First-principles data

Calculations on BiS2 (C2/m) (-0.8% uniaxial strain along [001]) with GW (G₀W₀@r2SCAN) yield a calculated E$_g$^dir of 1.792 eV.
Calculations on a two-dimensional (2D) nanosheet of monoclinic Sb₂SSeTe (C2/m) (2 layers) with HISS yield a calculated E$_g$^dir of 0.700 eV.
Calculations on a sheet of Ga4Se3S (Pmc21) (1 layer) with LDA yield a calculated E$_g$^dir of 2.021 eV.
Calculations on trigonal TiHf$_2$O$_6$ (P-31m, no. 162) with r2SCANh yield a calculated E$_g$^dir of 3.493 eV.
Calculations on triclinic Cu$_2$TlAlOSe$_3$ (P1, no. 1) with r2SCANh yield a calculated E$_g$^dir of 0.461 eV.
Calculations on tetragonal InGaAl₂P₄ (#111) (+2.4% uniaxial strain along [001]) with PBEsol yield a calculated E$_g$^dir of 1.384 eV.
Calculations on Ag2P2O7 (C2/m) with HSE06 yield a calculated E$_g$^dir of 0.670 eV.
With HISS, we obtain for chalcopyrite MgGeP$_2$ (+1.6% axial strain in the [001] direction) a calculated E$_g$^dir of 2.501 eV. When unstrained MgGeP2 (sphalerite, F-43m) is measured, the band gap is 2.0 eV.